{"compound": "WFe3", "space_group": "Immm, no. 71", "method": "r2SCAN meta-GGA", "resistivity–mean free path product along the worst axis [×10⁻¹⁶ Ω m²]": 12.6, "transport spin polarization [%]": -8}
{"compound": "GaRh2O6", "space_group": "P4_2/mnm, no. 136", "method": "r2SCAN meta-GGA", "resistivity–mean free path product along the worst axis [×10⁻¹⁶ Ω m²]": 111}
{"compound": "SrZrAs2", "space_group": "R-3m", "method": "r2SCAN+rVV10", "resistivity–mean free path product along the worst axis [×10⁻¹⁶ Ω m²]": 98.0}
{"compound": "Yb7Co4InGe12", "space_group": "P4/m, no. 83", "method": "r2SCAN meta-GGA", "resistivity–mean free path product along the worst axis [×10⁻¹⁶ Ω m²]": 45.6}
{"compound": "Ti3Pt2Zn2", "space_group": "Cmmm, no. 65", "method": "r2SCAN meta-GGA", "resistivity–mean free path product along the worst axis [×10⁻¹⁶ Ω m²]": 43.5}
{"compound": "CuAuGa", "space_group": "I4mm, no. 107", "method": "r2SCAN meta-GGA", "resistivity–mean free path product along the worst axis [×10⁻¹⁶ Ω m²]": 10.0}
{"compound": "Cr2(PO4)3", "space_group": "R-3c, no. 167", "method": "r2SCAN+U", "resistivity–mean free path product along the worst axis [×10⁻¹⁶ Ω m²]": 82.7, "transport spin polarization [%]": 100}
{"compound": "Li8Rh4O11", "space_group": "P1, no. 1", "method": "r2SCAN meta-GGA", "resistivity–mean free path product along the worst axis [×10⁻¹⁶ Ω m²]": 280, "transport spin polarization [%]": -100}
{"compound": "CaIr2O6", "space_group": "Pnma, no. 62", "method": "r2SCAN meta-GGA", "resistivity–mean free path product along the worst axis [×10⁻¹⁶ Ω m²]": 441}
{"compound": "Mg3RhIn3Ge2", "space_group": "P-62m", "method": "r2SCAN meta-GGA", "resistivity–mean free path product along the worst axis [×10⁻¹⁶ Ω m²]": 22.6}
{"compound": "CaRh2GaGe", "space_group": "P4/nmm", "method": "r2SCAN meta-GGA", "resistivity–mean free path product along the worst axis [×10⁻¹⁶ Ω m²]": 21.7}
{"compound": "Sc2GeAs", "space_group": "R-3m", "method": "r2SCAN meta-GGA", "resistivity–mean free path product along the worst axis [×10⁻¹⁶ Ω m²]": 50.1}
{"compound": "monoclinic Nb6C5", "method": "r2SCAN meta-GGA", "resistivity–mean free path product along the worst axis [×10⁻¹⁶ Ω m²]": 20.3}
{"compound": "LaYPd4Si4", "space_group": "P4/mmm, no. 123", "method": "r2SCAN meta-GGA", "resistivity–mean free path product along the worst axis [×10⁻¹⁶ Ω m²]": 15.2}
{"compound": "Mg2Ag4In", "space_group": "P1, no. 1", "method": "r2SCAN meta-GGA", "resistivity–mean free path product along the worst axis [×10⁻¹⁶ Ω m²]": 16.1}
{"compound": "Ba6Au3IBr2", "space_group": "C2/m, no. 12", "method": "r2SCAN+rVV10", "resistivity–mean free path product along the worst axis [×10⁻¹⁶ Ω m²]": 499}
{"compound": "IrPd2Pt9", "space_group": "P4/mmm, no. 123", "method": "r2SCAN meta-GGA", "resistivity–mean free path product along the worst axis [×10⁻¹⁶ Ω m²]": 7.49}
{"compound": "Ti2Ta2In", "space_group": "I4/mmm, no. 139", "method": "r2SCAN meta-GGA", "resistivity–mean free path product along the worst axis [×10⁻¹⁶ Ω m²]": 50.8}
{"compound": "Y2IrCu2", "space_group": "C2/m, no. 12", "method": "r2SCAN meta-GGA", "resistivity–mean free path product along the worst axis [×10⁻¹⁶ Ω m²]": 29.2}
{"compound": "Sc2MgZrRh4", "space_group": "R-3m, no. 166", "method": "r2SCAN meta-GGA", "resistivity–mean free path product along the worst axis [×10⁻¹⁶ Ω m²]": 23.2}
{"compound": "BaSr5Au3", "space_group": "P2/m, no. 10", "method": "r2SCAN meta-GGA", "resistivity–mean free path product along the worst axis [×10⁻¹⁶ Ω m²]": 41.4}
{"compound": "Pd7Zn3", "space_group": "C2/m, no. 12", "method": "r2SCAN meta-GGA", "resistivity–mean free path product along the worst axis [×10⁻¹⁶ Ω m²]": 21.0}
{"compound": "SrMg3Au3", "space_group": "P6_3/m, no. 176", "method": "r2SCAN meta-GGA", "resistivity–mean free path product along the worst axis [×10⁻¹⁶ Ω m²]": 39.4}
{"compound": "Zr3Rh", "space_group": "P4/mmm, no. 123", "method": "r2SCAN meta-GGA", "resistivity–mean free path product along the worst axis [×10⁻¹⁶ Ω m²]": 12.2}